Computed values

r²SCAN gives orthorhombic BaCdO2 (Pnma) (at T = 300 K) a frequency below which heat is carried (50%) of 52 cm-1 and a frequency below which heat is carried (90%) of 128 cm-1.

r²SCAN gives rhombohedral Gd3YO6 (R-3) (at T = 300 K) a frequency below which heat is carried (50%) of 51 cm-1 and a frequency below which heat is carried (90%) of 110 cm-1.

r²SCAN gives face-centered cubic Pd (at T = 300 K) a frequency below which heat is carried (50%) of 114 cm-1 and a frequency below which heat is carried (90%) of 162 cm-1.

r²SCAN predicts that orthorhombic K2GdF5 (Pnma) (at T = 300 K) has a frequency below which heat is carried (50%) of 42 cm-1 and a frequency below which heat is carried (90%) of 143 cm-1.

r²SCAN+rVV10 gives monoclinic GeAsSe (C2/m) (at T = 600 K) a frequency below which heat is carried (50%) of 53 cm-1 and a frequency below which heat is carried (90%) of 111 cm-1.

r²SCAN predicts that monoclinic Y4N2S3 (C2/m) (at T = 300 K) has a frequency below which heat is carried (50%) of 71 cm-1 and a frequency below which heat is carried (90%) of 155 cm-1.

r²SCAN gives rhombohedral RbIn(SeO4)2 (R-3) (at T = 300 K) a frequency below which heat is carried (50%) of 38 cm-1.

r²SCAN+U predicts that rhombohedral MgNi4O8 (R-3m) (at T = 600 K) has a frequency below which heat is carried (50%) of 103 cm-1 and a frequency below which heat is carried (90%) of 270 cm-1.

r²SCAN gives monoclinic CuV2O6 (C2/c) (at T = 300 K) a frequency below which heat is carried (50%) of 82 cm-1.

r²SCAN gives K2Sm2IrO7 (R-3c) (at 600 K) a frequency below which heat is carried (50%) of 46 cm-1 and a frequency below which heat is carried (90%) of 128 cm-1.

r²SCAN+rVV10 gives orthorhombic Ba2MnSe3 (Pnma) (at T = 300 K) a frequency below which heat is carried (50%) of 39 cm-1 and a frequency below which heat is carried (90%) of 90 cm-1.

r²SCAN+rVV10 predicts that tetragonal CuCd2GaSe4 (I-42m) (at T = 300 K) has a frequency below which heat is carried (50%) of 28 cm-1 and a frequency below which heat is carried (90%) of 71 cm-1.

r²SCAN gives o-HfO2 (Pca21) (at T = 300 K) a frequency below which heat is carried (50%) of 69 cm-1 and a frequency below which heat is carried (90%) of 227 cm-1.

r²SCAN predicts that orthorhombic MgScRhO4 (Imma) (at T = 600 K) has a frequency below which heat is carried (50%) of 78 cm-1 and a frequency below which heat is carried (90%) of 190 cm-1.

r²SCAN+U predicts that CaV(CO3)2 (R-3) (at 300 K) has a frequency below which heat is carried (50%) of 84 cm-1 and a frequency below which heat is carried (90%) of 202 cm-1.

r²SCAN gives tetragonal Hf2Si (I4/mcm) (at T = 300 K) a frequency below which heat is carried (50%) of 87 cm-1 and a frequency below which heat is carried (90%) of 120 cm-1.

r²SCAN predicts that tetragonal LaMnSbO (P4/nmm) (at T = 600 K) has a frequency below which heat is carried (50%) of 51 cm-1 and a frequency below which heat is carried (90%) of 189 cm-1.

r²SCAN+rVV10 predicts that tetragonal CdBeTe2 (I-42d) (at T = 600 K) has a frequency below which heat is carried (50%) of 28 cm-1 and a frequency below which heat is carried (90%) of 97 cm-1.

r²SCAN predicts that monoclinic SrNb2O6 (C2/m) (at T = 600 K) has a frequency below which heat is carried (50%) of 69 cm-1 and a frequency below which heat is carried (90%) of 502 cm-1.

r²SCAN gives tetragonal NaMnAs (P4/nmm) (at T = 300 K) a frequency below which heat is carried (50%) of 65 cm-1 and a frequency below which heat is carried (90%) of 154 cm-1.

r²SCAN predicts that kyanite-type Al2GeO5 (at T = 300 K) has a frequency below which heat is carried (50%) of 94 cm-1 and a frequency below which heat is carried (90%) of 178 cm-1.

r²SCAN+rVV10 gives ottemannite Sn2S3 (Pnma) (at 600 K) a frequency below which heat is carried (50%) of 48 cm-1 and a frequency below which heat is carried (90%) of 124 cm-1.

r²SCAN gives tetragonal Ca2MgBiN (P4/mmm) (at T = 300 K) a frequency below which heat is carried (50%) of 57 cm-1 and a frequency below which heat is carried (90%) of 254 cm-1.

r²SCAN+rVV10 predicts that orthorhombic BaLaAgTe2Se (Cmcm) (at T = 300 K) has a frequency below which heat is carried (50%) of 33 cm-1 and a frequency below which heat is carried (90%) of 81 cm-1.